First-principles data

CaEuH$_2$Br$_2$ (P4mm, No. 99) by r2SCAN -> energy above the hull (EAH) 11 meV atom⁻¹, cohesive energy E$_c$ 3.47 eV/atom, mass density 4.81 g/cc
Sc2Te3 (P21/m) by r2SCAN+rVV10 -> energy above the hull (EAH) 15 meV atom⁻¹, cohesive energy E$_c$ 4.61 eV/atom, mass density 5.24 g/cc, E$_{form}$ (SOC) -1.418 eV/atom [measured: Sc2Te3 (phase not stated): cohesive energy = 4.38 eV per atom (heats of formation), density = 5.29 g/cm³]
Ta$_2$W$_2$O$_{11}$ (R-3m, No. 166) by r2SCAN+rVV10 -> energy above the hull (EAH) 58 meV atom⁻¹, cohesive energy E$_c$ 6.97 eV/atom, mass density 6.55 g/cc, E$_{form}$ (SOC) -2.638 eV/atom
Sr$_2$PuNbO$_6$ (C2/m, No. 12) by r2SCAN -> energy above the hull (EAH) 13 meV atom⁻¹, cohesive energy E$_c$ 6.26 eV/atom, mass density 6.88 g/cc, E$_{form}$ (SOC) -3.226 eV/atom
Sr$_{16}$V$_{12}$O$_{39}$ (P1, No. 1) by r2SCAN+U -> energy above the hull (EAH) 0.0 meV atom⁻¹, mass density 5.24 g/cc
PON (P3$_2$, No. 145) by r2SCAN -> energy above the hull (EAH) 27 meV atom⁻¹, cohesive energy E$_c$ 4.93 eV/atom, mass density 3.02 g/cc
Fe(SeO4)F (C2/c) by r2SCAN+U -> energy above the hull (EAH) 0.0 meV atom⁻¹, mass density 4.01 g/cc
Na$_4$GaIr$_3$S$_8$ (R-3m, No. 166) by r2SCAN -> energy above the hull (EAH) 23 meV atom⁻¹, cohesive energy E$_c$ 4.17 eV/atom, mass density 5.75 g/cc, E$_{form}$ (SOC) -0.911 eV/atom
Na2BiPuO6 (R3) by r2SCAN+U -> energy above the hull (EAH) 81 meV atom⁻¹, mass density 6.92 g/cc
CsAg$_2$F$_7$ (C2/c, No. 15) by r2SCAN -> energy above the hull (EAH) 0.0 meV atom⁻¹, cohesive energy E$_c$ 2.89 eV/atom, mass density 4.51 g/cc
C24H20Cl2O2 (P-1) by r2SCAN+rVV10 -> energy above the hull (EAH) 184 meV atom⁻¹, cohesive energy E$_c$ 5.11 eV/atom, mass density 1.48 g/cc
BaCe$_2$FeS$_5$ (I4/mcm, No. 140) by r2SCAN -> energy above the hull (EAH) 6 meV atom⁻¹, cohesive energy E$_c$ 5.30 eV/atom, mass density 4.94 g/cc
NaMn(SO$_4$)$_2$ (C2/m, No. 12) by r2SCAN+U -> energy above the hull (EAH) 0.0 meV atom⁻¹, mass density 3.07 g/cc
RbTlPbO$_3$ (P2$_1$/m, No. 11) by r2SCAN -> energy above the hull (EAH) 70 meV atom⁻¹, cohesive energy E$_c$ 3.45 eV/atom, mass density 7.16 g/cc, E$_{form}$ (SOC) -1.042 eV/atom
V$_4$O$_5$F$_7$ (P1, No. 1) by r2SCAN+U -> energy above the hull (EAH) 12 meV atom⁻¹, mass density 3.50 g/cc
C$_{16}$H$_{12}$F$_4$N$_2$O$_3$S (P-1, No. 2) by r2SCAN+rVV10 -> energy above the hull (EAH) 273 meV atom⁻¹, cohesive energy E$_c$ 5.05 eV/atom, mass density 1.71 g/cc
NaLiScF5 (C2/c) by r2SCAN -> energy above the hull (EAH) 26 meV atom⁻¹, cohesive energy E$_c$ 5.05 eV/atom, mass density 2.69 g/cc
Tl$_2$CS$_3$ (C2/c, No. 15) by r2SCAN+rVV10 -> energy above the hull (EAH) 90 meV atom⁻¹, cohesive energy E$_c$ 3.74 eV/atom, mass density 6.04 g/cc, E$_{form}$ (SOC) -0.085 eV/atom [measured: Tl2CS3 (phase not stated): formation enthalpy = -87.9 kJ/mol (298 K)]
ZnAuF$_6$ (P2$_1$/c, No. 14) by r2SCAN -> energy above the hull (EAH) 55 meV atom⁻¹, cohesive energy E$_c$ 2.87 eV/atom, mass density 5.82 g/cc, E$_{form}$ (SOC) -1.628 eV/atom
Rb$_2$PbInCl$_5$ (Cmc2$_1$, No. 36) by r2SCAN+rVV10 -> energy above the hull (EAH) 64 meV atom⁻¹, cohesive energy E$_c$ 3.25 eV/atom, mass density 3.90 g/cc, E$_{form}$ (SOC) -1.666 eV/atom
Cd$_4$Al$_6$MoO$_{16}$ (I-43m, No. 217) by r2SCAN -> energy above the hull (EAH) 39 meV atom⁻¹, cohesive energy E$_c$ 5.36 eV/atom, mass density 4.10 g/cc
LiP$_2$ (P2$_1$/c, No. 14) by r2SCAN -> energy above the hull (EAH) 0.0 meV atom⁻¹, cohesive energy E$_c$ 3.26 eV/atom, mass density 2.05 g/cc
DyErCu$_2$O$_2$Se$_2$ (P4mm, No. 99) by r2SCAN (remark: 4f levels left out) -> energy above the hull (EAH) 14 meV atom⁻¹, mass density 8.33 g/cc
TlPb2NpCl8 (P2/m) by r2SCAN+U -> energy above the hull (EAH) 68 meV atom⁻¹, mass density 4.71 g/cc
LiAcOTe (P4/nmm, No. 129) by r2SCAN -> energy above the hull (EAH) 0.0 meV atom⁻¹, cohesive energy E$_c$ 5.07 eV/atom, mass density 6.74 g/cc, E$_{form}$ (SOC) -2.510 eV/atom
HgMnSe2 (P3m1) by r2SCAN+rVV10 -> energy above the hull (EAH) 110 meV atom⁻¹, cohesive energy E$_c$ 2.88 eV/atom, mass density 7.20 g/cc, E$_{form}$ (SOC) -0.465 eV/atom
CsK$_2$CuO$_2$ (Pnnm, No. 58) by r2SCAN -> energy above the hull (EAH) 22 meV atom⁻¹, cohesive energy E$_c$ 3.16 eV/atom, mass density 3.64 g/cc
V$_2$O$_5$ (C2/m, No. 12) by r2SCAN+rVV10 -> energy above the hull (EAH) 15 meV atom⁻¹, cohesive energy E$_c$ 5.94 eV/atom, mass density 3.50 g/cc [measured: V2O5 (orthorhombic, Pmmn): cohesive energy = 3802 kJ/mol, or 5.629 eV per atom (atomization energy at 0 K); V2O5 (shcherbinaite, Pmmn): density = 3.36 g/cm³ (synthetic)]
TlCdPaBr$_6$ (P-31c, No. 163) by r2SCAN+rVV10 -> energy above the hull (EAH) 145 meV atom⁻¹, cohesive energy E$_c$ 3.36 eV/atom, mass density 5.33 g/cc, E$_{form}$ (SOC) -1.175 eV/atom
ZnMoF$_6$ (R-3, No. 148) by r2SCAN+U -> energy above the hull (EAH) 0.0 meV atom⁻¹, mass density 4.35 g/cc
Rb$_2$B$_2$P$_2$S$_9$ (Pmn2$_1$, No. 31) by r2SCAN+rVV10 -> energy above the hull (EAH) 0.0 meV atom⁻¹, cohesive energy E$_c$ 3.99 eV/atom, mass density 2.54 g/cc
Pr2ThS5 (Pnma) by r2SCAN (remark: 4f levels left out) -> energy above the hull (EAH) 0.0 meV atom⁻¹, mass density 5.83 g/cc, E$_{form}$ (SOC) -2.359 eV/atom